| compound | space group | theory | result |
|---|---|---|---|
| Ti3Mn4Ga | P4/mmm | r2SCAN | nearest neighbours (Mn–Ga) 2.64 Å; nearest neighbours (Ti–Mn) 2.66 Å |
| monoclinic Hf2CuP | No. 11 | r2SCAN | elastic constant (C11) 309 GPa; elastic constant (C12) 105 GPa; elastic constant (C13) 92.8 GPa; elastic constant (C22) 291 GPa; elastic constant (C23) 124 GPa; elastic constant (C33) 255 GPa |